Simulation summary

Ba2Cu2MnO2Se2 in I4/mmm by GGA-PBEsol (remark: other calculations of this phase find no net moment) => total spin moment 4.23 μB per formula unit
FeNiPSi in P21/m by r²SCAN => net magnetic moment 0.00 μB/formula unit
LaP2V in Pbcm by r2SCAN+rVV10 (remark: the magnetic order is undecided) => total spin moment per formula unit 0.00 μB
P2Rh in Pnnm by r²SCAN => net magnetic moment per f.u. 0.00 Bohr magnetons
3R-CuFeO2 by r2SCAN+U => magnetic moment 0.00 μB per formula unit
KNiF2 in P4/mmm by r2SCAN+U => total spin moment 0.00 μB/formula unit
MnWIr6 in P-6m2 by WC (remark: not the ground state) => magnetic moment 2.38 μB per formula unit
O4TaV in I41md by GGA-PBE => total magnetic moment 2.00 μB per formula unit
BeRbSb in P-6m2 by r²SCAN => total spin moment 0.00 μB/formula unit
InMn2Sn in P4/mmm by HSE (remark: not the ground state) => magnetic moment 8.84 μB/formula unit
AsNi3 in Pm-3m by GGA-PBE => magnetic moment 0.00 μB/formula unit
InRu2Sb5 in P21/c by r2SCAN+rVV10 => total spin moment 0.00 μB per formula unit
Mg2NiSc in P63cm by GGA-PBE => total magnetic moment 0.00 μB/formula unit
Ag2Se in F-43m by GGA-PBE => total spin moment 0.00 μB per formula unit
Ba5Sb4 in Cmce by r²SCAN => total magnetic moment per formula unit 0.00 μB
CeSn in Pm-3m by PBEsol+SOC (remark: another spin order may be lower) => net moment per formula unit 1.22 μB